First-principles data

## HoRuGe [Pnma]
r²SCAN results
energy above hull: 49 meV/atom
states at Fermi level: 0.75 per eV per atom
unenhanced Sommerfeld coefficient: 5.28 mJ/(mol K²)
density: 10.23 g/cm³

## tetragonal Mg-Pd-Zn compound Mg6PdZn [No. 139]
r²SCAN results
energy above hull: 36 meV/atom
cohesive energy: 2.19 eV/atom
states at Fermi level: 0.31 per eV per atom
unenhanced Sommerfeld coefficient: 5.84 mJ/(mol K²)
density: 3.42 g/cm³

## orthorhombic Fe-Cu-Au compound FeCu5Au6 [No. 71]
r²SCAN results
energy above hull: 35 meV/atom
cohesive energy: 3.74 eV/atom
states at Fermi level: 0.32 per eV per atom
unenhanced Sommerfeld coefficient: 9.1 mJ/(mol K²)
density: 14.69 g/cm³
formation energy with spin-orbit coupling: -0.027 eV/atom

## rhombohedral manganese chromium selenide (Mn3CrSe6) [No. 148]
r²SCAN results
energy above hull: 42 meV/atom
cohesive energy: 3.60 eV/atom
states at Fermi level: 0.36 per eV per atom
unenhanced Sommerfeld coefficient: 8.5 mJ/(mol K²)
density: 5.44 g/cm³

## monoclinic Mo-Rh-Pt compound MoRhPt4 [No. 12]
r²SCAN results
energy above hull: 43 meV/atom
cohesive energy: 5.85 eV/atom
states at Fermi level: 1.20 per eV per atom
unenhanced Sommerfeld coefficient: 17.04 mJ/(mol K²)
density: 18.14 g/cm³
formation energy with spin-orbit coupling: -0.213 eV/atom

## Y4GeSiTe2 [P2/m]
r2SCAN+rVV10 results
energy above hull: 8 meV/atom
cohesive energy: 5.28 eV/atom
states at Fermi level: 0.11 per eV per atom
unenhanced Sommerfeld coefficient: 2.16 mJ/(mol K²)
density: 5.40 g/cm³
formation energy with spin-orbit coupling: -1.366 eV/atom

## tetragonal BaBi4Br2O6 [No. 139]
r2SCAN+rVV10 results
energy above hull: 136 meV/atom
cohesive energy: 4.04 eV/atom
states at Fermi level: 0.10 per eV per atom
unenhanced Sommerfeld coefficient: 3.1 mJ/(mol K²)
density: 8.03 g/cm³
formation energy with spin-orbit coupling: -1.410 eV/atom

## tetragonal Ca-Au-Zn-Sn compound Ca2Au3Zn4Sn [No. 115]
r²SCAN results
energy above hull: 62 meV/atom
cohesive energy: 2.84 eV/atom
states at Fermi level: 0.41 per eV per atom
unenhanced Sommerfeld coefficient: 9.6 mJ/(mol K²)
density: 8.53 g/cm³
formation energy with spin-orbit coupling: -0.498 eV/atom

## monoclinic Nb-W-Mo compound NbWMo4 [No. 12]
r²SCAN results
energy above hull: 4 meV/atom
cohesive energy: 6.22 eV/atom
states at Fermi level: 0.48 per eV per atom
unenhanced Sommerfeld coefficient: 6.78 mJ/(mol K²)
density: 11.41 g/cm³
formation energy with spin-orbit coupling: -0.064 eV/atom

## tetragonal Mg-Pd-In compound Mg4PdIn3 [No. 123]
r²SCAN results
energy above hull: 12 meV/atom
cohesive energy: 2.56 eV/atom
states at Fermi level: 0.36 per eV per atom
unenhanced Sommerfeld coefficient: 6.80 mJ/(mol K²)
density: 5.46 g/cm³

## tetragonal Mo-Pt compound MoPt [No. 123]
r²SCAN results
energy above hull: 66 meV/atom
cohesive energy: 5.94 eV/atom
states at Fermi level: 0.56 per eV per atom
unenhanced Sommerfeld coefficient: 2.62 mJ/(mol K²)
density: 15.91 g/cm³
formation energy with spin-orbit coupling: -0.279 eV/atom
measured: MoPt (phase not stated): density 15.7 g/cm³ (approximate)

## Nb2As [Pmma]
r²SCAN results
energy above hull: 5 meV/atom
cohesive energy: 5.88 eV/atom
states at Fermi level: 0.43 per eV per atom
unenhanced Sommerfeld coefficient: 3.03 mJ/(mol K²)
density: 8.41 g/cm³

## orthorhombic Zr-Nb-Al compound Zr2NbAl [No. 63]
r²SCAN results
energy above hull: 50 meV/atom
cohesive energy: 5.60 eV/atom
states at Fermi level: 0.74 per eV per atom
unenhanced Sommerfeld coefficient: 7.00 mJ/(mol K²)
density: 6.34 g/cm³

## hexagonal ytterbium nickel germanide (YbNi2Ge) [No. 194]
r²SCAN results
energy above hull: 42 meV/atom
cohesive energy: 4.31 eV/atom
states at Fermi level: 0.95 per eV per atom
unenhanced Sommerfeld coefficient: 8.96 mJ/(mol K²)
density: 9.17 g/cm³
formation energy with spin-orbit coupling: -0.525 eV/atom

## rhombohedral barium platinum selenide (Ba6Pt2Se) [No. 146]
r²SCAN results
energy above hull: 94 meV/atom
cohesive energy: 3.84 eV/atom
states at Fermi level: 0.75 per eV per atom
unenhanced Sommerfeld coefficient: 15.93 mJ/(mol K²)
density: 5.15 g/cm³
formation energy with spin-orbit coupling: -0.904 eV/atom

## orthorhombic Sc-Zn-Al compound Sc2Zn3Al [No. 69]
r²SCAN results
energy above hull: 8 meV/atom
cohesive energy: 3.12 eV/atom
states at Fermi level: 0.53 per eV per atom
unenhanced Sommerfeld coefficient: 7.56 mJ/(mol K²)
density: 4.97 g/cm³

## tetragonal vanadium nickel silicide (VNi6Si) [No. 123]
r²SCAN results
energy above hull: 18 meV/atom
cohesive energy: 4.97 eV/atom
states at Fermi level: 0.57 per eV per atom
unenhanced Sommerfeld coefficient: 10.80 mJ/(mol K²)
density: 8.41 g/cm³

## orthorhombic vanadium manganese aluminum boride (VMnAlB2) [No. 38]
r²SCAN results
energy above hull: 81 meV/atom
cohesive energy: 5.30 eV/atom
states at Fermi level: 0.53 per eV per atom
unenhanced Sommerfeld coefficient: 6.20 mJ/(mol K²)
density: 5.15 g/cm³

## rhombohedral Ba-Ca-Al compound BaCa3Al8 [No. 160]
r²SCAN results
energy above hull: 45 meV/atom
cohesive energy: 3.39 eV/atom
states at Fermi level: 0.48 per eV per atom
unenhanced Sommerfeld coefficient: 13.6 mJ/(mol K²)
density: 2.93 g/cm³

## orthorhombic yttrium silver antimonide (YAg2Sb2) [No. 63]
r²SCAN results
energy above hull: 25 meV/atom
cohesive energy: 3.53 eV/atom
states at Fermi level: 0.28 per eV per atom
unenhanced Sommerfeld coefficient: 3.30 mJ/(mol K²)
density: 7.87 g/cm³
formation energy with spin-orbit coupling: -0.539 eV/atom

## tetragonal zirconium gallium silicide (Zr4GaSi) [No. 124]
r²SCAN results
energy above hull: 1 meV/atom
cohesive energy: 5.72 eV/atom
states at Fermi level: 0.77 per eV per atom
unenhanced Sommerfeld coefficient: 10.86 mJ/(mol K²)
density: 6.44 g/cm³

## monoclinic barium gold phosphide (Ba3AuP) [No. 11]
r2SCAN+rVV10 results
energy above hull: 105 meV/atom
cohesive energy: 3.65 eV/atom
states at Fermi level: 0.58 per eV per atom
unenhanced Sommerfeld coefficient: 6.85 mJ/(mol K²)
density: 4.88 g/cm³
formation energy with spin-orbit coupling: -0.831 eV/atom

## tetragonal strontium gold zinc silicide (SrAu2ZnSi) [No. 119]
r²SCAN results
energy above hull: 41 meV/atom
cohesive energy: 3.48 eV/atom
states at Fermi level: 0.33 per eV per atom
unenhanced Sommerfeld coefficient: 3.90 mJ/(mol K²)
density: 9.15 g/cm³
formation energy with spin-orbit coupling: -0.544 eV/atom

## tetragonal Li-Rh-Cd compound LiRh3Cd4 [No. 139]
r²SCAN results
energy above hull: 0.0 meV/atom
cohesive energy: 3.01 eV/atom
states at Fermi level: 0.33 per eV per atom
unenhanced Sommerfeld coefficient: 6.32 mJ/(mol K²)
density: 9.73 g/cm³